First-principles data

We ran BEEF-vdW on UPdGa [P-62m] and found that its net spin moment is 0.81 μB per atom.

When ScVCoB6 [Pbam] is calculated with DFT-r2SCAN, the net spin moment is 0.00 μB per atom.

When Y2FeRh5B2 [P4/mbm] is calculated with DFT-r2SCAN, the net spin moment is 0.46 μB per atom.

We ran DFT-r2SCAN on TlAgSe [P21/m] and found that its net spin moment is 0.00 μB per atom.

When Tl2RuO4 [Pnma] is calculated with r2SCAN+U, the net spin moment is 0.00 μB per atom.

When MgPaUO6 [P-31c] is calculated with DFT-r2SCAN, the net spin moment is 0.11 μB per atom.

We ran DFT-r2SCAN on La2MgCoZn [P4/mmm] and found that its net spin moment is 0.00 μB per atom.

When Ag3AsSe4 [Pmn21] is calculated with r2SCAN+rVV10, the net spin moment is 0.00 μB per atom.

When MgPt3 [R-3m] is calculated with r2SCAN+rVV10, the net spin moment is 0.00 μB per atom.

We ran DFT-r2SCAN on K2AlF6 [P-3m1] and found that its net spin moment is 0.11 μB per atom.

When MgMoSeO6 [P21212] is calculated with r2SCAN+rVV10, the net spin moment is 0.00 μB per atom.

When Fe4Ti2O9 [P1] is calculated with r2SCAN+U, the net spin moment is 0.33 μB per atom.

We ran r2SCAN+U on Ni9O14 [C2/m] and found that its net spin moment is 0.00 μB per atom.

When Nb6AuIn [Pm-3] is calculated with DFT-r2SCAN, the net spin moment is 0.00 μB per atom.

We ran DFT-HSE06 on Y2Co5P2 [P4/mmm] (-1.5% biaxial strain in the (001) plane) (remark: doubtful: the run may have ended in a false, metastable or unconverged electronic or spin state) and found that its net spin moment is 0.11 μB per atom.

We ran r2SCAN+rVV10 on RbBa2USe5 [Immm] and found that its net spin moment is 0.00 μB per atom.